First-principles data

Formula, Space group, Theory, Result
monoclinic ordered Cd0.25Zn0.75O, No. 6, PBE, cell volume per atom 13.5 Å3/atom
tetragonal LiFeS2, No. 122, PBE, largest site-resolved magnetic moment 2.99 μB; saturation magnetisation μ_0M_s 0.00 T; energy of the lowest non-ferromagnetic order relative to the ferromagnetic state -493 meV per magnetic atom
tetragonal Cs2Al2SiAs4, No. 132, r2SCAN+rVV10, cell volume per atom 28.3 Å3/atom
monoclinic TlBa2TeO6, No. 12, r2SCAN, ΔHf -1.98 eV/atom